First-principles data

[r²SCAN] MgGaAlS4 (space group I-4, No. 82): cell volume per atom = 22 Å^3/atom
[r²SCAN] TmAuIn (space group P-62m), (10-10) surface, ending in In over Au and, on the other side, ending in TmAuIn over In: surface energy averaged over both terminations = 1.36 J/m2, average of the principal surface stresses (mean of both faces, tension positive) = 1.4 N/m
[r²SCAN with HSE06 band edges] tantalum(V) oxide (space group Cm, No. 8), H interstitial, growth conditions most conducive to defect formation (remark: further charges may be stable): formation energy in the +1 charge state with the Fermi level at the valence band maximum = -2.46 eV
[r²SCAN] magnesium gallium sulfide (space group P-42m, No. 111): energy above the hull (EAH) = 23 meV/atom, cohesive energy (E_coh) = 3.80 eV per atom, mass per unit volume = 3.15 g/cm3
[r²SCAN with HSE06 band edges] SrGa2As2O7 (space group R32, No. 155), Si-on-Ga substitution, growth conditions most conducive to defect formation (remark: further charges may be stable; The perfect crystal gains by a distortion that a defect or a carrier set off in another calculation, so it is probably unstable at 0 K, and these numbers are for the undistorted form): formation energy in the +1 charge state with the Fermi level at the valence band maximum = -2.21 eV
[r²SCAN] PbCr5S8 (space group C2/m): density of states at the Fermi level with spin-orbit coupling = 0.21 per eV per atom
[r²SCAN] LuCuO2 (space group P63/mmc, No. 194): low-frequency dielectric constant = 10
[r²SCAN+rVV10] CdZn3Se4 (space group Pmn21, No. 31), (2 1 0) surface plane: surface ionisation energy = 5.9 eV
[r²SCAN] ZrMnSb2 (space group P-3m1, No. 164): density of states at the Fermi level = 0.40 per eV per atom
[r²SCAN] lead diphosphate (space group P-1, No. 2): energy above the hull (EAH) = 0.0 meV/atom, cohesive energy (E_coh) = 5.08 eV per atom, mass per unit volume = 6.29 g/cm3, formation energy E_f calculated with spin–orbit coupling (SOC) = -2.074 eV per atom; vs measured: density 6.52 g/cm³
[r²SCAN] ScHf3Ir12 (space group P4/mmm, No. 123): zz component of the Sc electric-field-gradient tensor in its principal axis system = 0.23 ×10²¹ V/m², quadrupole asymmetry parameter for scandium = 0.00, absolute value of the nuclear quadrupole coupling constant of scandium = 1.24 MHz, highest Sc NQR frequency = 0.265 MHz
[r²SCAN+rVV10] LiCrP2Se6 (space group C2, No. 5): cell volume per atom = 23 Å^3/atom
[HSE] Ta2WRu (space group Fm-3m, No. 225): heat of formation = -0.4 eV per atom
[r²SCAN+U] RaCoO3 (space group P63/mmc, No. 194): effective mass of electrons = 27.00 m0
[r²SCAN] BaPd2Ge3 (space group Cmcm): ρλ product along the least favorable axis = 21.6 ×10⁻¹⁶ Ω m²
[r²SCAN] Rb2CaH4 (space group I4/mmm, No. 139): per-axis u_rms of H at T = 0 K = 17.6 pm, per-axis u_rms of H at T = 300 K = 21.3 pm, per-axis u_rms of Ca at T = 0 K = 5.5 pm, per-axis u_rms of Ca at T = 300 K = 11.4 pm, per-axis u_rms of Rb at T = 0 K = 5.7 pm, per-axis u_rms of Rb at T = 300 K = 15.7 pm
[r²SCAN with HSE06 band edges] ZnO(0001) contacted by Ta2Si (remark: this method failed its lab check): Schottky barrier to the conduction band = -0.75 eV, Schottky barrier to the valence band = 3.25 eV
[r²SCAN+rVV10] laurionite-type barium hydroxide iodide, (1 0 0) surface plane, H termination above Ba, from the bulk band edges: conduction band minimum below the vacuum level = 0.5 eV
[r²SCAN] BaPd2P2 (space group P4/mmm, No. 123): average phonon frequency of the Ba atoms = 79 cm^-1, average phonon frequency of the Pd atoms = 108 cm^-1, average phonon frequency of the P atoms = 247 cm^-1
[DD-RSH-CAM] Ho3ONSe2 (space group C2/m, No. 12) (remark: 4f levels left out): calculated DD-RSH-CAM minimum direct gap minus fundamental gap = 0.00 eV
[r²SCAN+rVV10] SnSbAs (space group Imm2, No. 44): C44 = 13.1 GPa, C55 = 10.0 GPa, C66 = 64.5 GPa
[r²SCAN] BaMg2Ag2In2 (space group R-3m): bare Drude plasma energy = 4.65 eV, minimum unscreened plasma energy over polarizations = 2.36 eV, lowest plasmon energy ħω_pl = 9.60 eV, plasmonic FOM (−Re ε/Im ε) at 633 nm = 0.21, solar absorptance αs (opaque) = 37 %, visible light transmission (VLT) through a 10 nm film = 34 %
[r²SCAN] Ti6RhCu (space group I4/mmm, No. 139): calculated E_gap = 0.0 eV
[r²SCAN with HSE06 band edges] CaSc2O4 (space group Fd-3m), Co on Sc's site (remark: further charges may be stable): no. of unpaired e⁻ (charge +2) = 2, no. of unpaired e⁻ (charge +1) = 1, no. of unpaired e⁻ (charge 0) = 0.00, no. of unpaired e⁻ (charge -1) = 3, no. of unpaired e⁻ (charge -2) = 2